Simulation summary

We ran r²SCAN+rVV10 on BaSrIrSi (space group R3m) and found that its computed E_g (with SOC) is 0.00 eV.
When a substitutionally disordered alloy of CdxZn1−xSe (x = 0.886) (space group P6_3mc) is calculated with HSE06, the computed E_g (with SOC) is 1.53 eV and the computed bowing constant of the band gap is 0.38 eV.
When barium strontium platinum oxide (Ba3SrPt2O9) (space group P-3m1) is calculated with r2SCAN, the computed E_g (with SOC) is 0.00 eV.
We ran HSE06 on a random alloy of Ca0.369Mg0.631O (space group Fm-3m) and found that its computed E_g (with SOC) is 5.88 eV and its computed bowing constant of the band gap is 2.44 eV.
We ran r2SCAN on YAgHgCd intermetallic (space group F-43m) and found that its computed E_g (with SOC) is 0.00 eV.
When HfMo2Ga2 (space group P4/mbm) is calculated with r2SCAN, the computed E_g (with SOC) is 0.00 eV.
When a random alloy of As2Te1.111Se1.889 (space group C2/m) is calculated with HSE06, the computed E_g (with SOC) is 0.89 eV, the computed minimum vertical gap between the valence and conduction bands is 1.02 eV and the computed bowing constant of the band gap is 0.15 eV.
When ScHfTi (space group P-6m2) is calculated with r2SCAN, the computed E_g (with SOC) is 0.00 eV.
When K2SbAs (space group Amm2) is calculated with HSE06, the computed E_g (with SOC) is 0.00 eV.
We ran r2SCAN on radium ytterbium tin oxide (Ra2YbSnO6) (space group Fm-3m) and found that its computed E_g (with SOC) is 0.00 eV.
We ran r2SCAN on DyCoSn2 (space group P-1) (remark: 4f levels left out) and found that its computed E_g (with SOC) is 0.00 eV.
We ran r2SCAN on YMgSn2 (space group I-42m) and found that its computed E_g (with SOC) is 0.00 eV.